Simulation summary

[r²SCAN] melilite-type ZnBa2Ge2OS6: highest polar longitudinal frequency = 700 cm-1